At the r2SCAN level, YThPd2 [Amm2] shows a states at Fermi level with spin-orbit coupling of 0.86 per eV per atom. According to r2SCAN, Li3 Mn1 Pu2 Se6 [C2/m, #12] has a states at Fermi level with spin-orbit coupling of 0.53 per eV per atom. At the r²SCAN+rVV10 level, Au1 Br5 La4 [C2/m, #12] shows a states at Fermi level with spin-orbit coupling of 0.45 per eV per atom. According to r2SCAN, Al1 Au2 Sr1 [Pnma, #62] has a states at Fermi level with spin-orbit coupling of 0.27 per eV per atom. According to r²SCAN+rVV10, Rb3U2PuS6 [C2/m] has a states at Fermi level with spin-orbit coupling of 0.23 per eV per atom. At the r2SCAN level, Au2 Ca3 In4 [C2/m, #12] shows a states at Fermi level with spin-orbit coupling of 0.41 per eV per atom. At the r2SCAN level, Nb4SnGeB2 [P-6m2] shows a states at Fermi level with spin-orbit coupling of 0.53 per eV per atom. According to r2SCAN, Ni1 Pt4 [I4/m, #87] has a states at Fermi level with spin-orbit coupling of 1.38 per eV per atom and a cohesive energy with spin-orbit coupling of 5.07 eV/atom. According to r2SCAN, Sr2Pt4Ga3Al [P-4m2] has a states at Fermi level with spin-orbit coupling of 0.50 per eV per atom. According to r2SCAN, Ir1 Mg1 Ru1 V1 [F-43m, #216] has a states at Fermi level with spin-orbit coupling of 0.09 per eV per atom and a cohesive energy with spin-orbit coupling of 5.16 eV/atom. According to r2SCAN, B2 In2 O7 Yb1 [C2, #5] has a states at Fermi level with spin-orbit coupling of 0.52 per eV per atom. According to r2SCAN, Ir2 La5 Pt1 [Cmcm, #63] has a states at Fermi level with spin-orbit coupling of 0.62 per eV per atom and a cohesive energy with spin-orbit coupling of 5.38 eV/atom. According to r2SCAN, Ru1 Sn2 Zr6 [P-62m, #189] has a states at Fermi level with spin-orbit coupling of 1.13 per eV per atom. According to r²SCAN+rVV10, La3 O1 Sn1 [P-1, #2] has a states at Fermi level with spin-orbit coupling of 0.53 per eV per atom. At the r2SCAN level, Ac1 Ir1 O1 Sb1 [P4/nmm, #129] shows a states at Fermi level with spin-orbit coupling of 0.34 per eV per atom. At the r2SCAN level, Bi1 Ca1 O6 Os1 [P-31c, #163] shows a states at Fermi level with spin-orbit coupling of 0.34 per eV per atom. According to r2SCAN, Au5 Cu1 Si1 [P4/mmm, #123] has a states at Fermi level with spin-orbit coupling of 0.30 per eV per atom. At the r2SCAN level, ordered W0.5Mo0.5Rh [Pmm2, #25] shows a states at Fermi level with spin-orbit coupling of 0.71 per eV per atom. At the r²SCAN+rVV10 level, Ni1 Se1 Te1 [Cm, #8] shows a states at Fermi level with spin-orbit coupling of 0.43 per eV per atom. At the r2SCAN level, Mg1 Pt4 Sr1 [F-43m, #216] shows a states at Fermi level with spin-orbit coupling of 0.95 per eV per atom. According to r2SCAN, Au1 Nb2 Pd9 [P4/mmm, #123] has a states at Fermi level with spin-orbit coupling of 0.26 per eV per atom. At the r²SCAN+rVV10 level, Ag2AuS2 [I4/mmm] shows a states at Fermi level with spin-orbit coupling of 0.21 per eV per atom. According to r2SCAN, MgZn2-type ScRe2 has a states at Fermi level with spin-orbit coupling of 0.64 per eV per atom. According to r2SCAN, La2 Mg6 Sn3 [P-62m, #189] has a states at Fermi level with spin-orbit coupling of 0.17 per eV per atom. At the r2SCAN level, Ga5 Pt1 Ti6 [Immm, #71] shows a states at Fermi level with spin-orbit coupling of 0.60 per eV per atom. According to r²SCAN+rVV10, m-tantalum trisulfide has a states at Fermi level with spin-orbit coupling of 0.10 per eV per atom and a cohesive energy with spin-orbit coupling of 5.22 eV/atom. At the r²SCAN+U level, Cu1 O6 Pt1 Sr2 [P2_1/c, #14] shows a states at Fermi level with spin-orbit coupling of 0.23 per eV per atom. According to r²SCAN+rVV10, Pa1 Rb3 Te6 U2 [C2/m, #12] has a states at Fermi level with spin-orbit coupling of 0.35 per eV per atom. At the r2SCAN level, Co1 Ge1 H2 Pu1 [Cmcm, #63] shows a states at Fermi level with spin-orbit coupling of 0.34 per eV per atom. According to r²SCAN+rVV10, Y3PTe2 [C2/m] has a states at Fermi level with spin-orbit coupling of 0.42 per eV per atom. At the r2SCAN level, Cu1 Hf1 Ta1 [P4/nmm, #129] shows a states at Fermi level with spin-orbit coupling of 0.80 per eV per atom and a cohesive energy with spin-orbit coupling of 5.88 eV/atom. At the r2SCAN level, Al1 Au4 Ca2 Si3 [P-4m2, #115] shows a states at Fermi level with spin-orbit coupling of 0.33 per eV per atom.